Calculated properties

formula	space group	functional	energy above hull [meV/atom]	cohesive energy [eV/atom]	states at Fermi level [per eV per atom]	unenhanced Sommerfeld coefficient [mJ/(mol K²)]	density [g/cm³]	formation energy with spin-orbit coupling [eV/atom]
Ba₂Pt	#136	r²SCAN	0.0	3.97	0.35	2.46	5.96	-0.671
Ta₃IrN	#63	r²SCAN	57	7.99	0.62	7.30	17.12	-0.845